Crystal; Space group; System; Theory; Remark; Result
Pd6In2Te; P-62m; -; r²SCAN; -; bulk modulus 128 GPa
Ti2FeRh2Sn2; R3m; double counting: fixed, bands: r2scan, kelvin: 600; r²SCAN+DMFT at 600 K with a fixed double counting; -; magnetic ions' share of the states at the poorer edge of the gap by DMFT, taken as 0 if there is no gap or a wide band sets it 0.00 %
NaAgGeBr4; Imma; -; HSE06; -; "calculated least direct gap 3.34 eV; calculated band gap with spin-orbit coupling 3.13 eV"
Na2CoPd2O6; C2/m; -; r²SCAN+U; -; formation energy -1.2 eV/atom
SrIrGa3; I4mm; -; r²SCAN; -; net magnetic moment 0.0 μB/atom
Na6Si3OS8; P2_1/c; -; revPBE+D3; -; formation energy -1.3 eV/atom
glassy Hf0.4Ti0.38Al0.22O1.89; -; -; r²SCAN with HSE06's shift; a learned potential made the glass; "calculated Tauc gap 4.151 eV; refractive index at 633 nm 2.129"
C22H24N2O8; P-1; -; r²SCAN+rVV10; -; "hole mass (at 4° from a) 3.4 m_e; hole mass (at 8° from b) 6.0 m_e"
Sc2Ta7O2; I4/mmm; -; r²SCAN; -; volume 16 Å³/atom
Ti2Ni3In2; R-3m; -; r²SCAN; -; "elastic constant (C11) 211 GPa; elastic constant (C12) 96.9 GPa; elastic constant (C13) 76.8 GPa; elastic constant (C33) 193 GPa; elastic constant (C44) 47.8 GPa; elastic constant (C14) -2.2 GPa"
Sr4CrTaO8; Cmmm; calculated at 300 K; r²SCAN+U; -; "lattice thermal conductivity 4.1 W/(m K); isotopically pure lattice thermal conductivity 4.1 W/(m K); lattice thermal conductivity in 100 nm grains 3.1 W/(m K); lattice thermal diffusivity 1.7 mm²/s; isochoric heat capacity 2.44 MJ/(m³ K); heat capacity weighted anharmonic linewidth percent of frequency 2.9"
Cu2CdSnTe4; I-42m; point defect V_Cd, at the allowed chemical potentials that minimize its formation energy; r²SCAN+rVV10 with HSE06 band edges; further charges may be stable; formation energy with Fermi level in mid gap 0.80 eV